Calculated properties

1. LaO6RaRuZn in No. 8: DFT-r2SCAN effective mass of electrons at an angle of 26° to the normal of the ab plane 4.2 m0, b-axis electron effective mass 7.7 m0, effective mass of electrons at an angle of 6° to [10−1] 8.6 m0
2. CuC2O4·3H2O in No. 54: r2SCAN+rVV10 electron effective mass along [100] 25 m0
3. Ni2O6SrTe in No. 146: r2SCAN+U effective mass of electrons in the (001) plane 0.41 m0, electron effective mass along the c axis 0.38 m0
4. C12H34Cl6O14Tb2 in No. 2: r2SCAN+rVV10 effective mass of electrons at an angle of 10° to [110] 2.6 m0, effective mass of electrons at an angle of 17° to the crystallographic c axis 5.8 m0, effective mass of electrons at an angle of 26° to [1−10] 11 m0
5. C16H14Cl2CuN4S2 in P21/c: r2SCAN+rVV10 b-axis electron effective mass 32 m0
6. Tl2PbTe2 in R-3m: r2SCAN+rVV10 effective mass of electrons in the (001) plane 0.25 m0, electron effective mass along the c axis 0.098 m0
7. C10H10BrNO3S in P-1: r2SCAN+rVV10 electron effective mass at 2° from the b axis 3.8 m0, electron effective mass m* along a direction tilted 14° from the reciprocal axis a* 9.3 m0
8. O6Rb3ScY2 in No. 12: DFT-r2SCAN b-axis electron effective mass 0.58 m0, electron effective mass m* along a direction tilted 2° from the reciprocal axis a* 0.60 m0, effective mass of electrons at an angle of 2° to the crystallographic c axis 0.70 m0
9. CsLiNpS3 in No. 63: r2SCAN+rVV10 electron effective mass along the c axis 2.8 m0, electron effective mass along [100] 6.3 m0
10. NaO5PPu in No. 15: DFT-r2SCAN electron effective mass along the c axis 1.7 m0
11. Ag3CsGd2Se5 in No. 63: r2SCAN+rVV10 b-axis electron effective mass 0.26 m0, electron effective mass along [100] 0.31 m0, electron effective mass along the c axis 0.35 m0
12. BaSe3 in P-421m: r2SCAN+rVV10 effective mass of electrons in the (001) plane 0.48 m0, electron effective mass along the c axis 0.90 m0
13. AsCsF4O in No. 14: DFT-r2SCAN effective mass of electrons at an angle of 13° to the crystallographic c axis 0.77 m0, b-axis electron effective mass 0.90 m0, electron effective mass m* along a direction tilted 13° from the reciprocal axis a* 0.98 m0
14. Br5IRb2Zr in No. 107: r2SCAN+rVV10 effective mass of electrons in the (001) plane 2.3 m0, electron effective mass along the c axis 1.1 m0
15. LiHgPd2F8 in C2/m: DFT-r2SCAN electron effective mass along the c axis 1.6 m0
16. HgZnTe2 in I-42d: r2SCAN+rVV10 effective mass of electrons in the (001) plane 0.057 m0, electron effective mass along the c axis 0.059 m0
17. ZnMoF6 in C2/m: r2SCAN+U+rVV10 effective mass of electrons at an angle of 6° to [10−1] 24 m0, effective mass of electrons at an angle of 6° to [101] 35 m0
18. Br6Na2TlV in No. 1: r2SCAN+U+rVV10 effective mass of electrons at an angle of 6° to [101] 2.8 m0, effective mass of electrons at an angle of 25° to [10−1] 7.2 m0, electron effective mass at 26° from the normal to the ac plane 12 m0
19. Hg2GeS4 in I-4: DFT-r2SCAN effective mass of electrons in the (001) plane 0.19 m0, electron effective mass along the c axis 0.22 m0
20. C8H7BrN2 in No. 14: r2SCAN+rVV10 b-axis electron effective mass 3.8 m0, effective mass of electrons at an angle of 32° to [10−1] 4.0 m0, effective mass of electrons at an angle of 20° to [101] 9.9 m0
21. Ac2MgMoO6 in P-1: r2SCAN+U electron effective mass along [100] 1.4 m0, b-axis electron effective mass 1.9 m0
22. NpI3 in Cmcm: r2SCAN+rVV10 electron effective mass along [100] 9.4 m0, b-axis electron effective mass 18 m0
23. KLiPuBr5 in C2/c: r2SCAN+rVV10 electron effective mass along the c axis 8.0 m0
24. Cs3Dy3PaS8 in No. 166: r2SCAN+rVV10 effective mass of electrons in the (001) plane 0.59 m0, electron effective mass along the c axis 0.66 m0